Computed values

Within rVV10, BrCoS (Pmmn) is found to have a conventional cell volume (6 atoms) of 120.5 Å³ and a volume per atom of 20.08 Å³.

Within SG4, Ba₃Lu₂O₇ (I4/mmm) is found to have a conventional cell volume (Z = 2) of 395.8 Å³.

Se₁₉Ti₂₀ (P1) was studied in r2SCAN meta-GGA, where its conventional cell volume (Z = 1) equals 697.7 Å³.

B₂GeO₅ (C222₁) was studied in r2SCAN meta-GGA, where its conventional cell volume (Z = 4) equals 426.9 Å³ and its volume per atom equals 13.34 Å³.

Within PW91, O₂Sb (P4₂/mnm) is found to have a conventional cell volume of 87.32 Å³ and a number of atoms in the cell of 6.

Within DFT (PBE), Au₂Ba₂CdCs (P4/mmm) is found to have a conventional cell volume (Z = 1) of 229.7 Å³.

B1 SeY was studied in r²SCAN+rVV10, where its conventional cell volume equals 189.3 Å³ and its number of formula units Z equals 4.

Within r²SCAN+U, CaMn4O8 (C2/m) is found to have a conventional cell volume of 339.3 Å³ and a number of atoms in the cell of 26.

Cu₂S₄SnZn (Fmm2) was studied in DFT (PBEsol), where its conventional cell volume equals 622.0 Å³ and its number of formula units Z equals 4.

Sc2Ru3Ir (R-3m) was studied in DFT (PBEsol), where its conventional cell volume (hexagonal axes, Z = 3) equals 287.6 Å³.

Be₂CuN₅P₂ (Cmc2₁) was studied in r2SCAN meta-GGA, where its conventional cell volume equals 341.2 Å³ and its number of atoms in the cell equals 40.

AsPSc₂ (P6₃/mmc) was studied in HISS+SOC, where its conventional cell volume equals 158.6 Å³ and its number of formula units Z equals 2.

HfMoSe₆Sn (P3m1) was studied in r²SCAN+rVV10, where its conventional cell volume (9 atoms) equals 215.5 Å³.

CoFeGaIn₂O₇ (P6₃mc) was studied in r²SCAN+U, where its conventional cell volume equals 282.0 Å³ and its number of atoms in the cell equals 24.

Within DFT (PBEsol), HfZr₂ (P6/mmm) is found to have a conventional cell volume of 65.48 Å³ and a number of atoms in the cell of 3.

CaLaAuIn (F-43m) was studied in SCAN, where its conventional cell volume equals 432.0 Å³, its number of atoms in the cell equals 16 and its volume per atom equals 27.00 Å³.